At the HSE06 level, LaY3Zn3Ga (space group R-3m) (R-3m order with 50% unlike pairs) (remark: doubtful: it includes the strain energy of another functional's geometry) shows a formation energy of -0.45 eV/atom.
At the r2SCAN level, Cu₃TaSe₃Te (space group R3m, #160) shows a formation energy of -0.53 eV/atom.
At the LDA level, WTi₂Se₆ (space group P3̄1m, #162) (remark: doubtful: it includes the strain energy of another functional's geometry) shows a formation energy of -0.70 eV/atom.
At the r2SCAN level, CdZn₂SeTe₂ (space group P2, #3) shows a formation energy of -0.49 eV/atom.
At the r2SCAN+rVV10 level, Hf₃GeO₈ (space group I4̄2m, #121) shows a formation energy of -3.37 eV/atom.
At the r2SCAN+U level, Fe₃Al₂Si₃O₁₂ (space group Cc, #9) shows a formation energy of -2.71 eV/atom. As measured, Fe3Al2Si3O12 (almandine, Ia-3d) has a formation enthalpy of -5264.7 kJ/mol (298 K).
According to PBEsol, VMo (space group Fd3̄m, #227) has a formation energy of -0.11 eV/atom.
According to PET-OMAD-S (machine-learned potential), HgZn₄As₃ (space group R3̄m, #166) has a formation energy of -0.01 eV/atom.